First-principles data

[GGA-PBE] ScVSi (space group Pnma, #62): conventional cell volume = 198.4 Å³, number of atoms in the cell = 12